Computed values

| Formula | Symmetry | Functional | Result |
|---|---|---|---|
| B32 lithium aluminide | - | PET-OMat-S (machine-learned potential) | cell volume V 254.7 Å³; number of formula units Z 8; volume per atom 15.92 Å³ |
| orthorhombic Al3In4N7 | Imm2 | GGA-PBEsol | cell volume V (Z = 2) 367.3 Å³; volume per atom 13.12 Å³ |